Computed values

formula	symmetry	functional	result
chalcopyrite P₂SiZn	-	PET-OMat-S (machine-learned potential)	conventional cell volume (Z = 4) 309.0 Å³; volume per atom 19.31 Å³
patronite S₄V	-	r2SCAN+rVV10	conventional cell volume (Z = 8) 840.8 Å³
GaSeBr	P21/m	HSE06+D3	conventional cell volume 181.1 Å³; number of atoms in the cell 6
Sr2PdAl3	P63/mmc	DFT-r2SCAN	conventional cell volume (Z = 2) 270.4 Å³; volume per atom 22.53 Å³
trigonal Al₃Ga₂InP₆	P31m, no. 157	DFT-PBE	conventional cell volume 260.1 Å³; number of formula units Z 1
GdAlWO6	Pna21	DFT-r2SCAN	conventional cell volume 403.6 Å³; number of atoms in the cell 36
monoclinic PdPtSi₂	Cc, no. 9	PET-MAD-S 1.6 (machine-learned potential)	conventional cell volume (Z = 8) 477.2 Å³
Ni7Mn23O40	C2	r2SCAN+U	conventional cell volume (140 atoms) 1511 Å³
cubic double perovskite CrO₆ReSr₂	-	PET-OMat-S (machine-learned potential)	conventional cell volume 495.9 Å³; number of formula units Z 4; volume per atom 12.40 Å³
rhombohedral B₂GeMgO₆	R3̄, no. 148	TM	conventional cell volume (hexagonal axes) 261.6 Å³; number of formula units Z 3
trigonal C₃Ta₃TiW₂	P3m1, no. 156	MACE-MPA-0 (machine-learned potential)	conventional cell volume 118.7 Å³; number of formula units Z 1; volume per atom 13.19 Å³
tetragonal NiRuSi₄	P4/mmm, no. 123	DFT-PBE	conventional cell volume 85.82 Å³; number of formula units Z 1
cubic CoPt₃Si₈	Pm3̄m, no. 221	SOGGA	conventional cell volume (Z = 1) 177.8 Å³; volume per atom 14.82 Å³
Fe7Co2	P-3m1	DFT-r2SCAN	conventional cell volume (9 atoms) 103.1 Å³
LuBi(PO4)2	I-4m2	DFT-r2SCAN	conventional cell volume 294.5 Å³; number of formula units Z 2
tetragonal Ge	I4/mmm, no. 139	GFN1-xTB (tight binding)	conventional cell volume 204.0 Å³; number of atoms in the cell 8
orthorhombic Cr₄Ir₃Rh	Pmma, no. 51	DFT-r2SCAN	conventional cell volume (16 atoms) 217.6 Å³; volume per atom 13.60 Å³
cubic In₂NaSr	Fm3̄m, no. 225	DFT-PBE	conventional cell volume (16 atoms) 489.7 Å³
rhombohedral CN₂Ni	R3̄m, no. 166	DFT-PBEsol	conventional cell volume (hexagonal axes) 112.0 Å³; number of formula units Z 3; volume per atom 9.337 Å³
tetragonal AuIn₃Sr	I4mm, no. 107	DFT-r2SCAN	conventional cell volume 263.9 Å³; number of formula units Z 2
cubic Hf₃NNb	Pm3̄m, no. 221	DFT-r2SCAN	conventional cell volume (Z = 1) 87.85 Å³
rhombohedral Ge₂Mo₃V₃	R32, no. 155	DFT-r2SCAN	conventional cell volume (hexagonal axes, 24 atoms) 337.9 Å³; volume per atom 14.08 Å³
cubic CdLi₂Sn	Fm3̄m, no. 225	PET-MAD-S 1.6 (machine-learned potential)	conventional cell volume 294.5 Å³; number of atoms in the cell 16; volume per atom 18.41 Å³
ZrMnCo2Ir2Al2	P-4m2	DFT-r2SCAN	conventional cell volume 111.0 Å³; number of atoms in the cell 8